Simulation summary

* GaAl6N7 (space group R3m, No. 160): PBE+D3 unit-cell volume (hexagonal axes) 447.9 Å³, number of atoms in the cell 42
* Nb2AsP (space group Pc, No. 7): MACE-MPA-0 (machine-learned potential) cell volume 132.0 Å³, number of atoms in the cell 8, volume per atom 16.50 Å³
* Cs2AgRhCl6 (space group Fm-3m, No. 225): DFT (PBEsol) unit-cell volume 1007 Å³, number of formula units Z 4
* Li14P2N6O3 (space group P-3, No. 147): DFT (PBEsol) unit cell volume 219.4 Å³, number of atoms in the cell 25
* Sr2Ti2As2OF2 (space group I4/mmm): DFT (PBEsol) volume of the unit cell 311.2 Å³, number of atoms in the cell 18
* Y2Pt2BiSb (space group R3m, No. 160): DFT (PBEsol) unit cell volume (hexagonal axes) 429.1 Å³, number of atoms in the cell 18
* NaLi(BH4)2 (space group P3m1, No. 156): HSE06 hybrid DFT unit cell volume 104.2 Å³, number of atoms in the cell 12, volume per atom 8.680 Å³
* Mg4NiTl (space group I422, No. 97): r2SCAN meta-GGA unit cell volume 241.3 Å³, number of formula units Z 2
* GaSe (space group Fm-3m, No. 225): PET-MAD-S 1.6 (machine-learned potential) unit-cell volume (Z = 4) 162.8 Å³
* In4B2NSb5 (space group P3m1, No. 156): MACE-MPA-0 (machine-learned potential) unit cell volume (12 atoms) 293.2 Å³
* TaW6 (space group R-3m, No. 166): HSE12s unit-cell volume (hexagonal axes) 336.4 Å³, number of atoms in the cell 21, volume per atom 16.02 Å³
* ScIn3GaN5 (space group R3m, No. 160): HSE06 hybrid DFT volume of the unit cell (hexagonal axes) 433.3 Å³, number of formula units Z 3
* Ba2MgF6 (space group I4/mmm, No. 139): r2SCAN+rVV10 volume of the conventional unit cell (18 atoms) 261.5 Å³
* Ti4Ga2CN (space group P-3m1, No. 164): r2SCAN meta-GGA volume of the conventional unit cell 106.0 Å³, number of atoms in the cell 8
* KY4Th3As6Te2 (space group R-3m): DFT (PBEsol) volume of the unit cell (hexagonal axes, Z = 3) 1296 Å³
* LaMoS3 (space group Pnma): r2SCAN+rVV10 conventional cell volume 396.4 Å³, number of atoms in the cell 20